First-principles data

compound & symmetry & method & result \\
\hline
Zr7Ni6 & R-3m & hybrid DFT (HSE06) & unit cell volume (hexagonal axes, Z = 3) 642.4 Å³ \\
YSc$_{2}$Zn$_{2}$ & Cmcm & DFT (r2SCAN) & unit cell volume (20 atoms) 427.6 Å³; volume per atom 21.38 Å³ \\
W3MoTe2Se6 & R3m & r2SCAN+rVV10 & unit cell volume (hexagonal axes, 36 atoms) 796.0 Å³ \\
PbCdS2 & R-3m & MACE-MPA-0 (machine-learned potential) & unit cell volume (hexagonal axes) 283.6 Å³; number of atoms in the cell 12; volume per atom 23.63 Å³ \\
Ca$_{3}$FeN$_{3}$ & Cmcm & DFT (r2SCAN) & conventional cell volume 425.8 Å³; number of formula units Z 4 \\
Ba$_{4}$Ga$_{4}$SnSe$_{12}$ & P-42$_{1}$c & hybrid DFT (HSE06) & cell volume V (Z = 2) 1246 Å³ \\
Ag$_{2}$In$_{4}$BiSbTe$_{4}$ & C222 & BEEF-vdW & unit-cell volume (Z = 2) 895.8 Å³ \\
NaCd$_{2}$InS$_{4}$ & Cm & MACE-MPA-0 (machine-learned potential) & unit cell volume (Z = 2) 430.5 Å³ \\
FrKCuAuTe2 & P3m1 & DFT (r2SCAN) & unit cell volume (6 atoms) 200.9 Å³ \\
BN & P-6m2 & r2SCAN+rVV10 & volume of the unit cell 35.22 Å³; number of atoms in the cell 4; volume per atom 8.806 Å³ \\
PdTl2Si2 & P-3m1 & PET-OMAD-S (machine-learned potential) & unit cell volume 106.8 Å³; number of atoms in the cell 5; volume per atom 21.36 Å³ \\
CoPd$_{3}$Ni$_{3}$ & R3m & EAM (force field) & unit cell volume (hexagonal axes) 271.2 Å³; number of formula units Z 3 \\
Li$_{5}$ZrNAs$_{2}$ & P4/mmm & DFT-PBEsol & volume of the conventional unit cell 134.1 Å³; number of formula units Z 1; volume per atom 14.90 Å³ \\
CuTlO2 & R-3m & DFT-PBEsol & conventional cell volume (hexagonal axes, 12 atoms) 183.2 Å³ \\
Cd$_{3}$Zn$_{3}$S$_{2}$TeSe$_{3}$ & Pm & DFT-PBEsol & conventional cell volume (12 atoms) 299.1 Å³ \\
Ba2SrMgO & P4/mmm & SevenNet-0 (machine-learned potential) & unit-cell volume 169.1 Å³; number of formula units Z 1 \\